DFT results

* AuIn3Ga3Ge2 (P-62m, hexagonal): r2SCAN permittivity at 633 nm (ε1) -34, permittivity at 633 nm (ε2) 34
* Ir2ZnIn4 (R-3m, rhombohedral): r2SCAN permittivity at 633 nm (ε1) -5.7, permittivity at 633 nm (ε2) 17
* V2NiRh (P4/mmm, tetragonal): r2SCAN permittivity at 633 nm (ε1) -8.5, permittivity at 633 nm (ε2) 38
* LaY2ScS4 (P2/m, monoclinic): r2SCAN permittivity at 633 nm (ε1) -5.2, permittivity at 633 nm (ε2) 2.2